{"formula": "TiP", "sg": "P6₃/mmc", "xc": "DFT (PBE)", "unit cell volume [Å³]": 63.46, "number of formula units Z": 2}
{"formula": "Ba₆Mg₁₉Al₄", "sg": "Immm", "xc": "DFT (r2SCAN)", "conventional cell volume [Å³]": 1646, "number of formula units Z": 2}
{"formula": "YSn₂", "sg": "Cmcm", "xc": "vdW-DF-cx", "volume of the unit cell [Å³]": 305.4, "number of atoms in the cell": 12, "volume per atom [Å³]": 25.45}
{"formula": "C₄Te₆", "sg": "P2₁/c", "xc": "SCAN+rVV10", "cell volume (Z = 2) [Å³]": 537.1}